DFT results

Within r²SCAN+SOC, Nb3SI4Cl3 in P3m1 is found to have a SOC-induced valence-band spin splitting of 0.00 meV, a CB spin splitting of 0.00 meV and a spin-splitting strength α in the conduction band of 0.06 eV Å. Within r²SCAN+SOC, Ag2BiScSe4 in P2/m, monoclinic (remark: The undoped crystal's own electrons and holes change the coefficient by 10 μV/K or more up to 10¹⁸ per cm³ at 600 K and up to 10¹⁹ at 900 K, and the second set's often at heavier doping and lower temperature too. Those values hang on the gap, and on giving electrons and holes the same relaxation time. r2SCAN usually makes a gap too narrow. HSE06 gives these bands a gap of 0.70 eV) is found to have an undoped Seebeck coefficient along the best-conducting direction at 300 K of 458 uV/K, an undoped Seebeck coefficient along the best-conducting direction at 600 K of 239 uV/K, an undoped Seebeck coefficient along the best-conducting direction at 900 K of 166 uV/K, an undoped Seebeck coefficient along the second-best conducting direction at 300 K of -537 uV/K, an undoped Seebeck coefficient along the second-best conducting direction at 600 K of -314 uV/K and an undoped Seebeck coefficient along the second-best conducting direction at 900 K of -144 uV/K. SrLa2In9 in P4/mmm, tetragonal was studied in r²SCAN, where its number of electrons in occupied 5p states per In atom equals 1.9 and its centroid of the occupied In 5p PDOS (EF = 0) equals -2.42 eV. Within r²SCAN, Rb2AuF6 in C2/m, monoclinic is found to have a net spin moment of 0.00 μ_B/atom.